First-principles data

## CuInCr4Se8 in F-43m
DFT (r2SCAN) results
magnetic moment: 0.86 μB/atom

## tetragonal Fe3Ni in P4/mmm
DFT (r2SCAN) results
magnetic moment: 2.26 μB/atom

## trigonal Nb3Fe8Rh in P3m1
DFT (r2SCAN) results
magnetic moment: 1.49 μB/atom

## cubic VFe3 in Pm-3m, +1% uniaxial strain along [111]
DFT-PBEsol results
remark: doubtful
magnetic moment: 0.68 μB/atom